DFT results

r²SCAN+rVV10 run on 2H-WTe2 (P63/mmc) finished: density = 9.46 g/cm³, cohesive energy = 4.55 eV/atom; vs lab value: WTe2 (orthorhombic, Pmn21): density 9.43 g/cm³ (298 K)